Crystal & Space group & Functional & Remark & Result \\
\hline
Mg2CdCu3O6 & Cm & MACE-MPA-0 (machine-learned potential) & - & unit cell volume (Z = 2) 303.5 Å³ \\
SrCuMnAs2 & I-4m2 & SevenNet-0 (machine-learned potential) & - & unit cell volume (10 atoms) 207.9 Å³ \\
BaAlSiBi & I4/mmm & r2SCAN & - & unit cell volume (16 atoms) 464.0 Å³ \\
hcp Fe & P63/mmc & PBEsol & doubtful & unit cell volume 19.60 Å³; number of atoms in the cell 2; volume per atom 9.800 Å³ \\
ordered Mg0.5Zn0.5O & Cm & SevenNet-0 (machine-learned potential) & - & unit cell volume (16 atoms) 197.2 Å³ \\
WMo3 & P2/m & EAM (force field) & - & unit cell volume 63.00 Å³; number of formula units Z 1; volume per atom 15.75 Å³ \\
Sc2MgTl & Fm-3m & PBE & - & unit cell volume (Z = 4) 364.1 Å³ \\
BaCeCuS3 & Cmcm & r2SCAN+rVV10 & - & unit cell volume (24 atoms) 583.9 Å³ \\